formula & space group & case & observed & theory & result \\
\hline
tetragonal Cs₂Sr(O₂)₂ & I4̄2d, No. 122 & - & - & PET-MAD, harmonic (on a structure that the potential relaxed and DFT didn't) & ratio of the lowest phonon gap's upper edge to its lower (1 if there is no gap) by a learned potential 1.04; zero-point energy by a learned potential 43.4 meV per atom; vibrational entropy at 298 K by a learned potential 225.4 J/(mol K); harmonic heat capacity at 298 K by a learned potential 151.9 J/(mol K) \\
YScO3 & Pnma & - & - & a learned potential, harmonic, on a structure that the potential relaxed and DFT didn't & ratio of the lowest phonon gap's upper edge to its lower (1 if there is no gap) by a learned potential 1.05; zero-point energy by a learned potential 65.5 meV per atom; vibrational entropy at 298 K by a learned potential 92.0 J/(mol K) \\
ZrTa2H6 & I4/mmm & element: H & - & a learned potential, harmonic, on a structure that the potential relaxed and DFT didn't & ratio of the lowest phonon gap's upper edge to its lower (1 if there is no gap) by a learned potential 4.78; zero-point energy by a learned potential 167.8 meV per atom; vibrational entropy at 298 K by a learned potential 113.4 J/(mol K); mean frequency of H's vibrations by a learned potential 1281 cm⁻¹; root-mean-square displacement of H along one axis at 298 K by a learned potential 0.127 Å \\
K2MnSe4 & I-42d & - & - & a learned potential, harmonic, on a structure that the potential relaxed and DFT didn't & ratio of the lowest phonon gap's upper edge to its lower (1 if there is no gap) by a learned potential 1.16; zero-point energy by a learned potential 23.0 meV per atom; vibrational entropy at 298 K by a learned potential 305.9 J/(mol K) \\
tetragonal Na₂CdGeO₄ & I4̄2m, No. 121 & - & - & a learned potential, harmonic, on a structure that the potential relaxed and DFT didn't & ratio of the lowest phonon gap's upper edge to its lower (1 if there is no gap) by a learned potential 1.35; zero-point energy by a learned potential 62.4 meV per atom; vibrational entropy at 298 K by a learned potential 175.2 J/(mol K) \\
KB3O5 & C2/c & - & K2B6O10 (phase not stated): standard entropy 251 J/(mol K) & a learned potential, harmonic, on a structure that the potential relaxed and DFT didn't & ratio of the lowest phonon gap's upper edge to its lower (1 if there is no gap) by a learned potential 1.02; zero-point energy by a learned potential 118.5 meV per atom; vibrational entropy at 298 K by a learned potential 130.5 J/(mol K) \\
Ga(NH3)H3 & R3m & - & - & a learned potential, harmonic, on a structure that the potential relaxed and DFT didn't & ratio of the lowest phonon gap's upper edge to its lower (1 if there is no gap) by a learned potential 1.62; zero-point energy by a learned potential 209.9 meV per atom; vibrational entropy at 298 K by a learned potential 104.8 J/(mol K) \\
RbSrBeF5 & P3m1 & - & - & a learned potential, harmonic, on a structure that the potential relaxed and DFT didn't & ratio of the lowest phonon gap's upper edge to its lower (1 if there is no gap) by a learned potential 1.09; zero-point energy by a learned potential 54.7 meV per atom; vibrational entropy at 298 K by a learned potential 221.6 J/(mol K) \\
tetragonal Li₂V₈Au₃H₇ & I4̄m2, No. 119 & element: H & - & a learned potential, harmonic, on a structure that the potential relaxed and DFT didn't & ratio of the lowest phonon gap's upper edge to its lower (1 if there is no gap) by a learned potential 1.04; zero-point energy by a learned potential 113.4 meV per atom; vibrational entropy at 298 K by a learned potential 424 J/(mol K); mean frequency of H's vibrations by a learned potential 1358 cm⁻¹ \\
Rb2Pt3Se4 & Fmmm & element: Rb & - & a learned potential, harmonic, on a structure that the potential relaxed and DFT didn't & ratio of the lowest phonon gap's upper edge to its lower (1 if there is no gap) by a learned potential 1.26; zero-point energy by a learned potential 24.0 meV per atom; vibrational entropy at 298 K by a learned potential 380.7 J/(mol K); mean frequency of Rb's vibrations by a learned potential 65 cm⁻¹; root-mean-square displacement of Rb along one axis at 298 K by a learned potential 0.162 Å \\
tetragonal ordered Ba₀.₈Sr₀.₂O & I4/mmm, No. 139 & - & - & a learned potential, harmonic, on a structure that the potential relaxed and DFT didn't & ratio of the lowest phonon gap's upper edge to its lower (1 if there is no gap) by a learned potential 1; zero-point energy by a learned potential 33.2 meV per atom; vibrational entropy at 298 K by a learned potential 67.0 J/(mol K) \\
orthorhombic Y₂SnSe₅ & Pbam, No. 55 & - & - & PET-MAD, harmonic (on a structure that the potential relaxed and DFT didn't) & ratio of the lowest phonon gap's upper edge to its lower (1 if there is no gap) by a learned potential 1; zero-point energy by a learned potential 24.7 meV per atom; vibrational entropy at 298 K by a learned potential 306.4 J/(mol K); harmonic heat capacity at 298 K by a learned potential 192.0 J/(mol K) \\